r²SCAN predicts that AgMg2AlS4 in #121 has a vibrational entropy (50 K) of 28.0 J/(mol K), a vibrational entropy (100 K) of 73.6 J/(mol K), a vibrational entropy (200 K) of 159.2 J/(mol K), a vibrational entropy (298 K) of 224.8 J/(mol K), a vibrational entropy (600 K) of 354.4 J/(mol K) and a vibrational entropy (1000 K) of 454.4 J/(mol K).
r2SCAN+U+rVV10 predicts that O1-nickel dioxide (NiO2) in #164 has a vibrational entropy (100 K) of 6.0 J/(mol K), a vibrational entropy (200 K) of 19.8 J/(mol K), a vibrational entropy (298 K) of 35.7 J/(mol K), a vibrational entropy (600 K) of 76.5 J/(mol K) and a vibrational entropy (1000 K) of 111.9 J/(mol K).
r2SCAN+U gives Ba2MnO3F in #129 a vibrational entropy (50 K) of 16.1 J/(mol K), a vibrational entropy (100 K) of 56.7 J/(mol K), a vibrational entropy (200 K) of 133.7 J/(mol K), a vibrational entropy (298 K) of 192.5 J/(mol K), a vibrational entropy (600 K) of 306.6 J/(mol K) and a vibrational entropy (1000 K) of 394.1 J/(mol K).
r²SCAN predicts that TeSO4 in #9 has a vibrational entropy (50 K) of 16.2 J/(mol K), a vibrational entropy (100 K) of 43.8 J/(mol K), a vibrational entropy (200 K) of 93.0 J/(mol K), a vibrational entropy (298 K) of 132.6 J/(mol K), a vibrational entropy (600 K) of 219.0 J/(mol K) and a vibrational entropy (1000 K) of 291.0 J/(mol K).
r²SCAN gives CdZnS2 in P-4m2 a vibrational entropy (50 K) of 18.4 J/(mol K), a vibrational entropy (100 K) of 47.6 J/(mol K), a vibrational entropy (200 K) of 96.4 J/(mol K), a vibrational entropy (298 K) of 131.2 J/(mol K), a vibrational entropy (600 K) of 198.0 J/(mol K) and a vibrational entropy (1000 K) of 248.0 J/(mol K).
r2SCAN+rVV10 gives RbPrS2 in #166 a vibrational entropy (50 K) of 19.2 J/(mol K), a vibrational entropy (100 K) of 54.8 J/(mol K), a vibrational entropy (200 K) of 110.0 J/(mol K), a vibrational entropy (298 K) of 146.8 J/(mol K), a vibrational entropy (600 K) of 214.4 J/(mol K) and a vibrational entropy (1000 K) of 265.2 J/(mol K).
r2SCAN+rVV10 predicts that BaGa2As2 in P21/c has a vibrational entropy (50 K) of 27.0 J/(mol K), a vibrational entropy (100 K) of 74.0 J/(mol K), a vibrational entropy (200 K) of 145.0 J/(mol K), a vibrational entropy (298 K) of 191.5 J/(mol K), a vibrational entropy (600 K) of 276.5 J/(mol K) and a vibrational entropy (1000 K) of 340.0 J/(mol K).
r²SCAN predicts that Ba2GeSi3O10 in P21 has a vibrational entropy (50 K) of 34 J/(mol K), a vibrational entropy (100 K) of 98 J/(mol K), a vibrational entropy (200 K) of 218 J/(mol K), a vibrational entropy (298 K) of 317 J/(mol K), a vibrational entropy (600 K) of 536 J/(mol K) and a vibrational entropy (1000 K) of 723 J/(mol K).